Within r2SCAN+rVV10, amorphous S₀.₄Ge₀.₃Se₀.₃ (remark: a learned potential made the glass) is found to have a specific heat capacity in the harmonic approximation at 500 K of 0.412 J/g·K and a specific heat capacity in the harmonic approximation at 600 K of 0.417 J/g·K. Within r2SCAN+rVV10, amorphous In₁₁Si₂₁Te₆₈ (remark: a learned potential made the glass) is found to have a specific heat capacity in the harmonic approximation at 500 K of 0.232 J/g·K and a specific heat capacity in the harmonic approximation at 600 K of 0.233 J/g·K. B₂₁Cu₅₉Pd₁₃Zr₇ glass was studied in DFT-r2SCAN (remark: a learned potential made the glass), where its specific heat capacity in the harmonic approximation at 100 K equals 0.228 J/g·K, its specific heat capacity in the harmonic approximation at 150 K equals 0.294 J/g·K, its specific heat capacity in the harmonic approximation at 200 K equals 0.332 J/g·K, its specific heat capacity in the harmonic approximation at 250 K equals 0.355 J/g·K, its specific heat capacity in the harmonic approximation at 300 K equals 0.370 J/g·K and its specific heat capacity in the harmonic approximation at 400 K equals 0.387 J/g·K. amorphous Ni57.5Nb42.5 was studied in DFT-r2SCAN (remark: a learned potential made the glass), where its specific heat capacity in the harmonic approximation at 100 K equals 0.206 J/g·K, its specific heat capacity in the harmonic approximation at 150 K equals 0.266 J/g·K, its specific heat capacity in the harmonic approximation at 200 K equals 0.295 J/g·K, its specific heat capacity in the harmonic approximation at 250 K equals 0.310 J/g·K, its specific heat capacity in the harmonic approximation at 300 K equals 0.319 J/g·K and its specific heat capacity in the harmonic approximation at 400 K equals 0.328 J/g·K.